Computed values

* Sr3Ca3TiS8 (space group R-3m): r2SCAN+rVV10 S_vib at 50 K 33 J/(mol K), S_vib at 100 K 129 J/(mol K), S_vib at 200 K 315 J/(mol K), S_vib at 298 K 447 J/(mol K), S_vib at 600 K 698 J/(mol K), S_vib at 1000 K 886 J/(mol K)
* MgSn4Se5 (space group R-3m): r2SCAN+rVV10 energy above the convex hull 68 meV/atom, cohesion energy 3.53 eV per atom, density of states at the Fermi level 0.019 per eV per atom, bare electronic specific heat coefficient γ 0.4 mJ/(mol K²), volumetric mass density 5.78 g/cc, ΔEf with SOC -0.600 eV per atom